{"compound": "CuO4RhZn", "space_group": "Imma", "method": "r2SCAN meta-GGA", "total spin moment [μB per formula unit]": 2.00}
{"compound": "Ba2H6LiNa", "space_group": "P-6m2", "method": "r2SCAN meta-GGA", "net moment [μB per formula unit]": 0.00}
{"compound": "AlGaLiO6Sb", "space_group": "Pna21", "method": "r2SCAN meta-GGA", "total magnetic moment per formula unit [μB]": 0.00}
{"compound": "N8Sc2Y3Zr3", "space_group": "R-3m", "method": "r2SCAN meta-GGA", "total magnetic moment [μB/formula unit]": 0.00}
{"compound": "B2C6Rb3", "space_group": "R-3m", "method": "r2SCAN+rVV10", "net magnetic moment [μB per formula unit]": 0.00}
{"compound": "lithium monouranate", "space_group": "Pbam", "method": "r2SCAN meta-GGA", "total spin moment [μB per formula unit]": 0.00}
{"compound": "manganese distannide", "space_group": "P4/mmm", "method": "r2SCAN+SOC", "remark": "not the ground state", "net magnetic moment per formula unit [μB]": 3.90}
{"compound": "AlGa3Sb4", "space_group": "I-42m", "method": "r2SCAN+rVV10", "magnetic moment per formula unit [μB]": 0.00}
{"compound": "CoGeMn2", "space_group": "F-43m", "method": "mBEEF", "remark": "doubtful: the run may have ended in a false, metastable or unconverged electronic or spin state", "net moment [μB/formula unit]": 8.97}
{"compound": "Li16O7", "space_group": "Fm-3m", "method": "r2SCAN meta-GGA", "magnetic moment [μB/formula unit]": 0.00}
{"compound": "Ag2F8Pa", "space_group": "Fmm2", "method": "r2SCAN meta-GGA", "net moment [μB/formula unit]": 1.00}
{"compound": "RbPbSnH", "space_group": "P3m1", "method": "r2SCAN+rVV10", "magnetic moment per formula unit [μB]": 0.00}
{"compound": "Cl6CoCsMo", "space_group": "F-43m", "method": "r2SCAN+U", "net moment [μB per formula unit]": 6.00}
{"compound": "HoTeH", "space_group": "P-6m2", "method": "BEEF-vdW", "remark": "not the ground state", "magnetic moment [μB per formula unit]": 3.76}
{"compound": "Cr2MnB12", "space_group": "Pnnm", "method": "r2SCAN meta-GGA", "net magnetic moment per formula unit [μB]": 0.00}
{"compound": "Ca2CoFe3O12Sr2", "space_group": "Pm", "method": "r2SCAN+U", "magnetic moment per formula unit [μB]": 15.0}
{"compound": "Ca2Cl8CoPb", "space_group": "P2/m", "method": "r2SCAN+U+rVV10", "net moment per formula unit [μB]": 0.00}
{"compound": "Ni2O4Pd", "space_group": "Cmmm", "method": "r2SCAN meta-GGA", "remark": "not the ground state", "magnetic moment [μB per formula unit]": 4.00}
{"compound": "Al2Co9Ga", "space_group": "Immm", "method": "HSEsol", "remark": "doubtful: the cell isn't fully relaxed; another spin order may be lower", "magnetic moment [μB per formula unit]": 15.96}
{"compound": "Al3Ga2Ta2Zn", "space_group": "P-4m2", "method": "r2SCAN meta-GGA", "net magnetic moment per formula unit [μB]": 0.00}
{"compound": "Fe3Co2NiGe3", "space_group": "Amm2", "method": "HSE12", "remark": "another spin order may be lower", "total spin moment [μB per formula unit]": 11.38}
{"compound": "Fe9HoSc2", "space_group": "R-3m", "method": "r2SCAN meta-GGA", "remark": "4f moments left out", "net magnetic moment [μB per formula unit]": 18.88}
{"compound": "S2Sc3Te2", "space_group": "C2/m", "method": "r2SCAN meta-GGA", "total magnetic moment [μB per formula unit]": 0.00}
{"compound": "Co4Ge3Mg3SnZn", "space_group": "P4/nmm", "method": "r2SCAN meta-GGA", "magnetic moment per formula unit [μB]": 0.00}
{"compound": "NaTbSe4", "space_group": "P4/nbm", "method": "r2SCAN meta-GGA", "remark": "4f moments left out", "net moment [μB per formula unit]": 0.00}
{"compound": "AgNb3Se6", "space_group": "Cmc21", "method": "r2SCAN meta-GGA", "remark": "the magnetic order is undecided", "net moment [μB/formula unit]": 0.00}
{"compound": "Hg3MgSe4", "space_group": "P-43m", "method": "r2SCAN+rVV10", "net magnetic moment per formula unit [μB]": 0.00}
{"compound": "Ni3Si", "space_group": "Pm-3m", "method": "r2SCAN+rVV10", "net moment [μB/formula unit]": 0.00}
{"compound": "FeGe2Y", "space_group": "P21/m", "method": "r2SCAN meta-GGA", "magnetic moment [μB/formula unit]": 0.00}
{"compound": "Ba2FeO6Pt", "space_group": "Fm-3m", "method": "r2SCAN+U", "magnetic moment per formula unit [μB]": 6.0}
{"compound": "Cs3ErO8V2", "space_group": "P-3m1", "method": "mBEEF", "remark": "another spin order may be lower", "magnetic moment [μB per formula unit]": 3.00}
{"compound": "CoFeIn", "space_group": "P3m1", "method": "SOGGA11", "remark": "another spin order may be lower", "net magnetic moment [μB/formula unit]": 2.94}